Computed values

Li4Ca3Ge2N6 (C2/m); r²SCAN; volume of the unit cell 354.9 Å³; number of formula units Z 2
V₂FeO₄ (Fd3̄m, no. 227); r2SCAN0; volume of the unit cell (Z = 8) 603.1 Å³
PtSeTe (P3̄m1, no. 164); PBE+D3(BJ); volume of the unit cell (Z = 2) 130.6 Å³
MgCd3S4 (P-43m); PET-OMat-S (machine-learned potential); volume of the unit cell 202.8 Å³; number of atoms in the cell 8; volume per atom 25.35 Å³
omega-phase Zr; HSE06; volume of the unit cell 69.24 Å³; number of atoms in the cell 3
SnZrO₄ (I4₁/amd, no. 141); rigid-ion Morse (force field); volume of the unit cell 323.2 Å³; number of formula units Z 4
CrB₄ (Pnnm, no. 58); HSE06; volume of the unit cell 71.58 Å³; number of formula units Z 2
CaNiCl6 (R-3); PET-OMAD-S (machine-learned potential); volume of the unit cell (hexagonal axes, 24 atoms) 531.5 Å³; volume per atom 22.15 Å³
SiC (P63/mmc); non-SCC DFTB (tight binding); volume of the unit cell 46.02 Å³; number of formula units Z 2; volume per atom 11.51 Å³
CuAgCl₂ (R3m, no. 160); r2SCAN+rVV10; volume of the unit cell (hexagonal axes, 24 atoms) 486.0 Å³
PbSrO₂ (Cm, no. 8); r2SCAN+rVV10; volume of the unit cell (Z = 2) 138.5 Å³
W8HSe16 (P-6m2); r²SCAN; volume of the unit cell (25 atoms) 522.2 Å³; volume per atom 20.89 Å³